Computed values

DFT-r2SCAN run on PoO2 (space group Fm-3m, #225) finished: theoretical minimum direct energy gap = 3.35 eV
DFT-HSE06 run on alpha-SrCN2 (space group Pnma), interstitial N finished: trap level Et − Ev (+1/0) = 2.05 eV, trap depth Ec − Et (+1/0) = 2.79 eV, trap level Et − Ev (0/-1) = 2.68 eV, trap depth Ec − Et (0/-1) = 2.15 eV, trap level Et − Ev (-1/-2) = 3.84 eV, trap depth Ec − Et (-1/-2) = 1.00 eV
r2SCAN+rVV10 run on Ca2PbMgBr8 (space group P2/m) finished: energy above the hull (EAH) = 37 meV/atom, energy of cohesion = 3.57 eV/atom, D_calc = 4.19 g/cm³, formation enthalpy with spin-orbit coupling = -1.777 eV/atom
r2SCAN+U run on Tl2NiFeF6 (space group I4/mmm, #139) finished: mean Ni spin moment together with the spin it induces in its surroundings = 2 Bohr magnetons, mean Fe spin moment together with the spin it induces in its surroundings = 4 Bohr magnetons